Simulation summary

Within DFT-r2SCAN, orthorhombic B2BaO8Si2 (space group Pnma) is found to have a mean phonon frequency (Ba) of 101 cm-1, a mean phonon frequency (Si) of 609 cm-1, a mean phonon frequency (B) of 829 cm-1 and a mean phonon frequency (O) of 553 cm-1.

Within DFT-r2SCAN, hexagonal IO6PbRb (space group P6322) is found to have a mean phonon frequency (Rb) of 78 cm-1, a mean phonon frequency (Pb) of 130 cm-1, a mean phonon frequency (I) of 255 cm-1 and a mean phonon frequency (O) of 433 cm-1.

rhombohedral Al4CuInS8 (space group R3m) was studied in DFT-r2SCAN, where its mean phonon frequency (Cu) equals 124 cm-1, its mean phonon frequency (In) equals 132 cm-1, its mean phonon frequency (Al) equals 279 cm-1 and its mean phonon frequency (S) equals 270 cm-1.

Within DFT-r2SCAN, HoScS3 (space group Pnma) is found to have a mean phonon frequency (Ho) of 93 cm-1, a mean phonon frequency (Sc) of 222 cm-1 and a mean phonon frequency (S) of 237 cm-1.

rhombohedral GeSb2Te4 (space group R3m) was studied in r2SCAN+rVV10, where its mean phonon frequency (Ge) equals 115 cm-1, its mean phonon frequency (Sb) equals 89 cm-1 and its mean phonon frequency (Te) equals 90 cm-1.

Within DFT-r2SCAN, 6H-perovskite Ba3Ir2O9Zr is found to have a mean phonon frequency of 307 cm-1, a Debye temperature of the mean phonon frequency of 590 K, a widest phonon gap of 89 cm-1, a zero point energy of 57.2 meV/atom and an isochoric specific heat at 298 K of 0.293 J/(g K).

hexagonal Mg2PtSi (space group P63/mmc) was studied in DFT-r2SCAN, where its mean phonon frequency (Mg) equals 244 cm-1, its mean phonon frequency (Pt) equals 102 cm-1 and its mean phonon frequency (Si) equals 274 cm-1.

Within DFT-r2SCAN, rhombohedral InS6ScY2 (space group R3) is found to have a mean phonon frequency (Y) of 140 cm-1, a mean phonon frequency (Sc) of 201 cm-1, a mean phonon frequency (In) of 110 cm-1 and a mean phonon frequency (S) of 226 cm-1.

orthorhombic Al4CoLa (space group Pmma) was studied in DFT-r2SCAN, where its mean phonon frequency (La) equals 109 cm-1, its mean phonon frequency (Co) equals 205 cm-1 and its mean phonon frequency (Al) equals 265 cm-1.

orthorhombic Ba4InIrO8 (space group Cmmm) was studied in DFT-r2SCAN, where its mean phonon frequency (Ba) equals 104 cm-1, its mean phonon frequency (In) equals 184 cm-1, its mean phonon frequency (Ir) equals 195 cm-1 and its mean phonon frequency (O) equals 351 cm-1.

tetragonal CuGeInSe4 (space group I-4) was studied in r2SCAN+rVV10, where its mean phonon frequency (Cu) equals 122 cm-1, its mean phonon frequency (In) equals 124 cm-1, its mean phonon frequency (Ge) equals 197 cm-1 and its mean phonon frequency (Se) equals 150 cm-1.

SrCaN2 (space group C2/m) was studied in DFT-r2SCAN, where its mean phonon frequency (Sr) equals 131 cm-1, its mean phonon frequency (Ca) equals 218 cm-1 and its mean phonon frequency (N) equals 404 cm-1.

monoclinic AuBaTe3Y (space group P21/m) was studied in r2SCAN+rVV10, where its mean phonon frequency (Ba) equals 83 cm-1, its mean phonon frequency (Y) equals 129 cm-1, its mean phonon frequency (Au) equals 41 cm-1 and its mean phonon frequency (Te) equals 99 cm-1.

H-phase AlNTi2 was studied in DFT-r2SCAN, where its mean phonon frequency (Ti) equals 285 cm-1, its mean phonon frequency (Al) equals 254 cm-1 and its mean phonon frequency (N) equals 554 cm-1.

monoclinic CuO4Se (space group P21/m) was studied in DFT-r2SCAN, where its mean phonon frequency (Cu) equals 190 cm-1, its mean phonon frequency (Se) equals 332 cm-1 and its mean phonon frequency (O) equals 451 cm-1.

Within DFT-r2SCAN, monoclinic Hf2NiS4 (space group Cm) is found to have a mean phonon frequency of 218 cm-1, a Debye temperature of the mean phonon frequency of 419 K, a widest phonon gap of 12 cm-1, a zero point energy of 40.6 meV/atom and an isochoric specific heat at 298 K of 0.288 J/(g K).

Within DFT-r2SCAN, B2 ScMg (space group Pm-3m) is found to have a mean phonon frequency (Sc) of 152 cm-1 and a mean phonon frequency (Mg) of 213 cm-1.

rhombohedral B2Ca3Ni7 (space group R-3m) was studied in DFT-r2SCAN, where its mean phonon frequency (Ca) equals 191 cm-1, its mean phonon frequency (Ni) equals 191 cm-1 and its mean phonon frequency (B) equals 523 cm-1.

Within DFT-r2SCAN, Ba2AgTaO6 (space group Fm-3m) is found to have a mean phonon frequency (Ag) of 189 cm-1, a mean phonon frequency (Ba) of 100 cm-1, a mean phonon frequency (Ta) of 172 cm-1 and a mean phonon frequency (O) of 357 cm-1.

monoclinic O9P2Ti2 (space group C2/m) was studied in DFT-r2SCAN, where its mean phonon frequency (Ti) equals 316 cm-1, its mean phonon frequency (P) equals 638 cm-1 and its mean phonon frequency (O) equals 510 cm-1.

tetragonal N2PtSr2 (space group I4/mmm) was studied in DFT-r2SCAN, where its mean phonon frequency (Sr) equals 131 cm-1, its mean phonon frequency (Pt) equals 110 cm-1 and its mean phonon frequency (N) equals 411 cm-1.

trigonal IrNiO6Pt (space group P-31c) was studied in r2SCAN+U, where its mean phonon frequency equals 386 cm-1, its Debye temperature of the mean phonon frequency equals 741 K, its widest phonon gap equals 113 cm-1, its zero point energy equals 71.8 meV/atom and its isochoric specific heat at 298 K equals 0.304 J/(g K).

tetragonal Be2CuGaS4 (space group I-42m) was studied in DFT-r2SCAN, where its mean phonon frequency (Cu) equals 134 cm-1, its mean phonon frequency (Be) equals 465 cm-1, its mean phonon frequency (Ga) equals 191 cm-1 and its mean phonon frequency (S) equals 293 cm-1.

Within r2SCAN+U+rVV10, triclinic VO(SeO3)·H2O (space group P-1) is found to have a mean phonon frequency (V) of 328 cm-1, a mean phonon frequency (H) of 1637 cm-1, a mean phonon frequency (Se) of 258 cm-1 and a mean phonon frequency (O) of 437 cm-1.